Li2MgSi (space group P-43m), P on Si's site | HSE06 | charge-state transition level (+/0) referenced to the VBM: 0.48 eV | charge-state transition level (+/0) under the CBM: 0.02 eV